When Cu2PtNi (No. 47) is calculated with r2SCAN, the mean Fermi velocity is 2.854 10⁵ m/s, the shear modulus (Hill average) is 61.86 GPa, the Young's modulus (Hill average) is 168.3 GPa, the Poisson's ratio (Hill average) is 0.361, the longitudinal speed of sound in a polycrystal is 4.702 km/s and the transverse speed of sound in a polycrystal is 2.195 km/s.
When TiBiS2 (No. 187) (+1.8% shear, axes [11-20] and [0001]) is calculated with SCAN (remark: doubtful), the mean Fermi velocity is 7.288 10⁵ m/s.
We ran OFR2 on AlGeS2 (No. 166) (cell parameters taken from AlSnS2) and found that its mean Fermi velocity is 4.579 10⁵ m/s.
When L12 ZrPt3 is calculated with AM05 (remark: doubtful), the mean Fermi velocity is 3.723 10⁵ m/s.
We ran SCAN+rVV10 on Al2Y (No. 139) (remark: doubtful) and found that its mean Fermi velocity is 5.420 10⁵ m/s.
When Ba2CoGa (No. 160) (+1% [11-20] uniaxial strain, lateral dimensions fixed) is calculated with r2SCAN+rVV10 (remark: doubtful), the mean Fermi velocity is 1.936 10⁵ m/s.